K4BiPu3Se8 in R-3m / r2SCAN+rVV10 / energy above hull 0.0 meV/atom / cohesive energy 4.05 eV/atom / density 5.98 g/cm³ / formation energy with spin-orbit coupling -1.580 eV/atom
CdV<sub>3</sub>O<sub>7</sub> (cadmium vanadium oxide) in Pnma / r2SCAN+U / energy above hull 8 meV/atom / density 4.45 g/cm³
Rb2ZnGeS4 in Fddd / r2SCAN+rVV10 / energy above hull 13 meV/atom / cohesive energy 3.54 eV/atom / density 3.30 g/cm³
TlPuBr<sub>5</sub> (thallium plutonium bromide) in C2/c / r2SCAN+U / energy above hull 70 meV/atom / density 5.19 g/cm³
K2CaPaSe4 in P2/m / r2SCAN+rVV10 / energy above hull 3 meV/atom / cohesive energy 4.54 eV/atom / density 4.65 g/cm³ / formation energy with spin-orbit coupling -1.826 eV/atom
Mo<sub>3</sub>(PO<sub>4</sub>)<sub>4</sub> in P2<sub>1</sub>/c / r2SCAN+U / energy above hull 52 meV/atom / density 3.66 g/cm³
Li2MnSiO4 in Pmn21 / r2SCAN+U / energy above hull 0.0 meV/atom / density 3.19 g/cm³
AsPO<sub>5</sub> in P2<sub>1</sub>2<sub>1</sub>2<sub>1</sub> / DFT-r2SCAN / energy above hull 0.0 meV/atom / cohesive energy 4.67 eV/atom / density 3.92 g/cm³
AgCoO<sub>2</sub> (silver cobalt oxide) in P6<sub>3</sub>/mmc / DFT-r2SCAN / energy above hull 0.0 meV/atom / cohesive energy 4.32 eV/atom / density 7.59 g/cm³
La<sub>2</sub>Si<sub>2</sub>O<sub>7</sub> in C2/m / DFT-r2SCAN / energy above hull 62 meV/atom / cohesive energy 6.80 eV/atom / density 4.58 g/cm³; vs experiment: La2Si2O7 (monoclinic, P21/c): density 4.85 g/cm³
Sn3GeSe4 in Pm / r2SCAN+rVV10 / energy above hull 14 meV/atom / cohesive energy 3.56 eV/atom / density 5.88 g/cm³ / formation energy with spin-orbit coupling -0.397 eV/atom
HgZnS2 in I-42d / DFT-r2SCAN / energy above hull 22 meV/atom / cohesive energy 2.55 eV/atom / density 6.09 g/cm³ / formation energy with spin-orbit coupling -0.597 eV/atom
Cs2Ag2Se3 in C2/c / r2SCAN+rVV10 / energy above hull 58 meV/atom / cohesive energy 3.00 eV/atom / density 5.47 g/cm³
C<sub>8</sub>H<sub>12</sub>CaN<sub>2</sub>O<sub>8</sub> in P2<sub>1</sub>/c / r2SCAN+rVV10 / energy above hull 129 meV/atom / cohesive energy 4.85 eV/atom / density 1.87 g/cm³
vacancy-ordered double perovskite Cs<sub>2</sub>TcCl<sub>6</sub> in Fm-3m / r2SCAN+rVV10 / energy above hull 0.0 meV/atom / cohesive energy 3.58 eV/atom / density 3.65 g/cm³
CsHgAlF6 in Imma / DFT-r2SCAN / energy above hull 0.0 meV/atom / cohesive energy 4.10 eV/atom / density 5.47 g/cm³ / formation energy with spin-orbit coupling -2.980 eV/atom
Ba<sub>2</sub>CdF<sub>6</sub> (barium cadmium fluoride) in Immm / DFT-r2SCAN / energy above hull 54 meV/atom / cohesive energy 4.72 eV/atom / density 5.33 g/cm³
SrCeO<sub>2</sub>I in Cmcm / r2SCAN+U / energy above hull 0.0 meV/atom / density 5.28 g/cm³
Tl<sub>2</sub>AgUBr<sub>8</sub> (thallium silver uranium bromide) in P2/m / r2SCAN+U / energy above hull 57 meV/atom / density 4.97 g/cm³
Ag2MgGeTe4 in I-42m / r2SCAN+rVV10 / energy above hull 37 meV/atom / cohesive energy 3.06 eV/atom / density 5.43 g/cm³ / formation energy with spin-orbit coupling -0.274 eV/atom
CsLi<sub>2</sub>(OH)<sub>3</sub> in P2<sub>1</sub>/m / DFT-r2SCAN / energy above hull 0.0 meV/atom / cohesive energy 3.74 eV/atom / density 3.22 g/cm³
KNaHfCl6 in P-31c / r2SCAN+rVV10 / energy above hull 21 meV/atom / cohesive energy 4.09 eV/atom / density 2.90 g/cm³ / formation energy with spin-orbit coupling -2.238 eV/atom
C16H20N10O4S2Zn in P-1 / r2SCAN+rVV10 / energy above hull 201 meV/atom / cohesive energy 4.70 eV/atom / density 1.71 g/cm³
Sr<sub>2</sub>BiSbO<sub>6</sub> in P2<sub>1</sub>/c / DFT-r2SCAN / energy above hull 5 meV/atom / cohesive energy 4.78 eV/atom / density 6.80 g/cm³ / formation energy with spin-orbit coupling -2.182 eV/atom
Sr<sub>2</sub>ZrVO<sub>6</sub> (strontium zirconium vanadium oxide) in Pnma / r2SCAN+U / energy above hull 26 meV/atom / density 5.37 g/cm³
Pb<sub>3</sub>Se<sub>2</sub>I<sub>2</sub> in C2/m / r2SCAN+rVV10 / energy above hull 26 meV/atom / cohesive energy 3.19 eV/atom / density 6.85 g/cm³ / formation energy with spin-orbit coupling -0.572 eV/atom
intermetallic SrLa<sub>2</sub>Zn in P4/mmm / DFT-r2SCAN / energy above hull 73 meV/atom / cohesive energy 2.89 eV/atom / density 4.82 g/cm³
Cs<sub>2</sub>TlMgCl<sub>5</sub> (cesium thallium magnesium chloride) in Immm / r2SCAN+rVV10 / energy above hull 67 meV/atom / cohesive energy 3.39 eV/atom / density 3.92 g/cm³ / formation energy with spin-orbit coupling -2.008 eV/atom
YCr<sub>2</sub>S<sub>4</sub> (yttrium chromium sulfide) in Imma / DFT-r2SCAN / energy above hull 54 meV/atom / cohesive energy 4.72 eV/atom / density 3.73 g/cm³
InGa<sub>7</sub>As<sub>8</sub> (indium gallium arsenide) in F-43m / DFT-r2SCAN / energy above hull 14 meV/atom / cohesive energy 3.26 eV/atom / density 5.32 g/cm³
Ba<sub>2</sub>ZnPN in P2<sub>1</sub>/m / r2SCAN+rVV10 / energy above hull 30 meV/atom / cohesive energy 3.83 eV/atom / density 5.18 g/cm³
Rb<sub>2</sub>SnTe<sub>3</sub>O<sub>12</sub> in R-3m / DFT-r2SCAN / energy above hull 0.0 meV/atom / cohesive energy 3.98 eV/atom / density 5.40 g/cm³ / formation energy with spin-orbit coupling -1.431 eV/atom